Calculated properties

In7As4Sb3 in R3, No. 146 by SevenNet-l3i5 (machine-learned potential) => cell volume (hexagonal axes, 42 atoms) 1363 Å³, volume per atom 32.46 Å³
CaHfCl6 in P-31c, No. 163 by r2SCAN+rVV10 => cell volume (16 atoms) 449.1 Å³
ScAlO3 in Pm-3m by rigid-ion Morse (force field) => cell volume 49.78 Å³, number of formula units Z 1
Cd2PCl in P3m1, No. 156 by r2SCAN => cell volume 112.5 Å³, number of formula units Z 1
AgInTe2O8 in C2/m by r2SCAN => cell volume 384.5 Å³, number of formula units Z 2
TaWO5 in C2/c by PBEsol => cell volume (28 atoms) 447.1 Å³, volume per atom 15.97 Å³
BeCdGeS4 in I-4, No. 82 by r2SCAN => cell volume 293.5 Å³, number of formula units Z 2
ScTi2N3 in Immm, No. 71 by PBEsol => cell volume (Z = 2) 117.7 Å³
MnAs in P63/mmc, No. 194 by PBEsol => cell volume (Z = 2) 59.60 Å³
LaAg3Al2 in P6/mmm by PET-OMat-S (machine-learned potential) => cell volume (6 atoms) 123.1 Å³
KLaTi2O6 in Amm2, No. 38 by PBE => cell volume 246.1 Å³, number of atoms in the cell 20, volume per atom 12.31 Å³
Ca6RuN5 in Cmcm, No. 63 by r2SCAN => cell volume (48 atoms) 839.5 Å³, volume per atom 17.49 Å³